{"formula": "Mo3Pt2Cu3", "sg": "P-4m2", "xc": "HSE06", "density of states N(E) averaged over approximately EF ± 0.2 eV [states/eV per atom]": 0.441}
{"formula": "Sn4B2TeSe", "sg": "P-6m2", "case": "on the lattice of Sn4C2TeSe", "xc": "HSE12", "density of states N(E) averaged over approximately EF ± 0.2 eV [states/eV per atom]": 0.276}
{"formula": "rock-salt niobium(IV) carbide", "case": "(110) biaxial strain, ε = +1%", "xc": "LDA", "density of states N(E) averaged over approximately EF ± 0.2 eV [states/eV per atom]": 0.369, "average Fermi velocity [10⁵ m/s]": 7.940, "directionally averaged bare plasma frequency [eV]": 7.375, "direction-averaged resistivity scaling figure of merit (ρ0λ) [10⁻¹⁶ Ω m²]": 7.293, "strain-induced change in total energy [meV per atom]": 4.354, "average in-plane normal stress (+ tensile, − compressive) [GPa]": 6.282}
{"formula": "Ag2CuAu3", "sg": "P3m1, #156", "case": "cell parameters taken from Ag2CuIn3", "xc": "vdW-DF", "density of states N(E) averaged over approximately EF ± 0.2 eV [states/eV per atom]": 0.307}
{"formula": "UCr2", "sg": "Fd-3m, #227", "xc": "optPBE-vdW", "density of states N(E) averaged over approximately EF ± 0.2 eV [states/eV per atom]": 1.763}
{"formula": "NiCu4Al2", "sg": "Cm, #8", "xc": "PBEsol", "density of states N(E) averaged over approximately EF ± 0.2 eV [states/eV per atom]": 0.328, "shear modulus (VRH average) [GPa]": 48.02, "Young's modulus (Voigt–Reuss–Hill average) [GPa]": 130.5, "ν_VRH": 0.359, "polycrystalline longitudinal elastic wave velocity vl [km s⁻¹]": 5.471, "shear sound speed (polycrystalline) [km s⁻¹]": 2.567}
{"formula": "Ti3Co2Ir3", "sg": "P-62m", "case": "-3.6% uniaxial strain along [0001], other dimensions held", "xc": "r2SCAN+SOC", "density of states N(E) averaged over approximately EF ± 0.2 eV [states/eV per atom]": 0.924, "strain-induced change in total energy [meV per atom]": 19.95, "uniaxial stress (+ tensile, − compressive) [GPa]": -13.49}
{"formula": "CrGa2Se4", "sg": "P-3m1, #164", "xc": "r2SCAN", "density of states N(E) averaged over approximately EF ± 0.2 eV [states/eV per atom]": 0.374, "electron spin polarization in an energy window around EF [%]": 72.00, "largest single-site spin moment (m_max) [μB]": 3.706}
{"formula": "SrN", "sg": "C2/m", "case": "(110) surface, 9.0 Å film", "xc": "MS1", "density of states N(E) averaged over approximately EF ± 0.2 eV [states/eV per atom]": 0.747}
{"formula": "Pd3Al", "sg": "P63/mmc, #194", "xc": "LDA+SOC", "density of states N(E) averaged over approximately EF ± 0.2 eV [states/eV per atom]": 0.814}
{"formula": "MnCr2Co5", "sg": "Cmmm", "xc": "PBEsol+SOC", "density of states N(E) averaged over approximately EF ± 0.2 eV [states/eV per atom]": 1.160}
{"formula": "Rh4Co", "sg": "I4/m", "xc": "r2SCAN+rVV10", "density of states N(E) averaged over approximately EF ± 0.2 eV [states/eV per atom]": 1.213, "electron spin polarization in an energy window around EF [%]": -1.65, "largest single-site spin moment (m_max) [μB]": 2.227}
{"formula": "VTaCSe2", "sg": "P3m1, #156", "xc": "rev-vdW-DF2", "density of states N(E) averaged over approximately EF ± 0.2 eV [states/eV per atom]": 0.235}
{"formula": "YPb2", "sg": "Cmcm, #63", "case": "(100) biaxial strain, ε = +1.5%", "xc": "r2SCAN", "remark": "doubtful", "density of states N(E) averaged over approximately EF ± 0.2 eV [states/eV per atom]": 0.431}
{"formula": "Ti2Te", "sg": "P63/mmc, #194", "xc": "rev-vdW-DF2", "density of states N(E) averaged over approximately EF ± 0.2 eV [states/eV per atom]": 0.788}
{"formula": "L12 CrPt3", "sg": "Pm-3m", "case": "+3% biaxial strain in the (110) plane, other dimensions held", "xc": "BEEF-vdW", "density of states N(E) averaged over approximately EF ± 0.2 eV [states/eV per atom]": 1.337, "average Fermi velocity [10⁵ m/s]": 2.993, "electron spin polarization in an energy window around EF [%]": 54.33, "largest single-site spin moment (m_max) [μB]": 2.909, "measured": "unstrained CrPt3 (Pm-3m): ordered moment = 2.22 μB (for Cr, 300 K, ordered alloy)"}
{"formula": "Ta2SnSe4", "sg": "Imm2, #44", "case": "(100) surface plane, film thickness 8.5 Å", "xc": "r2SCAN", "density of states N(E) averaged over approximately EF ± 0.2 eV [states/eV per atom]": 0.374}
{"formula": "Ba2AlAu", "sg": "Amm2, #38", "case": "cell parameters taken from Ba2MgAu", "xc": "HSE06", "density of states N(E) averaged over approximately EF ± 0.2 eV [states/eV per atom]": 0.755, "average Fermi velocity [10⁵ m/s]": 3.294}
{"formula": "MoFe3Si2", "sg": "P4/mmm, #123", "case": "-0.8% uniaxial deformation along [001]", "xc": "SCAN", "density of states N(E) averaged over approximately EF ± 0.2 eV [states/eV per atom]": 0.397}
{"formula": "TaCo2Al3", "sg": "P4/mmm, #123", "xc": "HSE06", "density of states N(E) averaged over approximately EF ± 0.2 eV [states/eV per atom]": 0.223}
{"formula": "Ag2O", "sg": "R-3m", "case": "+1.2% biaxial strain in the (0001) plane", "xc": "PBEsol", "density of states N(E) averaged over approximately EF ± 0.2 eV [states/eV per atom]": 0.696, "strain-induced change in total energy [meV per atom]": 0.916, "average in-plane normal stress (+ tensile, − compressive) [GPa]": 1.088}
{"formula": "NiAgCu2Al6", "sg": "P3m1, #156", "xc": "HSE03+SOC", "density of states N(E) averaged over approximately EF ± 0.2 eV [states/eV per atom]": 0.252}
{"formula": "Mn2Fe5Pd", "sg": "P4mm, #99", "xc": "rev-vdW-DF2", "density of states N(E) averaged over approximately EF ± 0.2 eV [states/eV per atom]": 1.157, "electron spin polarization in an energy window around EF [%]": 18.56, "largest single-site spin moment (m_max) [μB]": 2.785}
{"formula": "Ba2IrPdIn4", "sg": "Amm2, #38", "case": "(010) surface plane, film thickness 4.5 Å", "xc": "LDA", "density of states N(E) averaged over approximately EF ± 0.2 eV [states/eV per atom]": 0.613}